CuZn2GaS4 [Cm] / DFT-HSE06 / volume of the unit cell: 312.2 Å³ / number of atoms in the cell: 16 / volume per atom: 19.51 Å³
TiAlGe [Cmcm] / DFT-r2SCAN / volume of the unit cell: 188.4 Å³ / number of atoms in the cell: 12
CeMnNO [#26] / DFT-r2SCAN / volume of the unit cell (8 atoms): 116.2 Å³
NbPd [#51] / PET-OMat-S (machine-learned potential) / volume of the unit cell (4 atoms): 66.10 Å³